We ran r2SCAN on Ru₂Sc₃Zr (No. 123) and found that its electronic density of states at the Fermi level N(E_F) is 0.80 per eV per atom.
When Cs₃In₂Pd₆Sn₄ (No. 164) is calculated with r2SCAN+rVV10, the G is 7 GPa and the Young's modulus is 17 GPa.
When AuAgIn4 (P2/m) (on the lattice of AuAgSn4) is calculated with HSE06, the computed band gap is 0.00 eV.
When B₂Nb₄PSn (No. 187) is calculated with r2SCAN, the e-ph resistivity at room temperature (I ∥ ab) is 25.18 μΩ-cm, the c-axis electron-phonon resistivity at room temperature is 26.27 μΩ-cm, the EPC constant λ is 0.287 and the electronic mean free path at room temperature is 8.056 nm.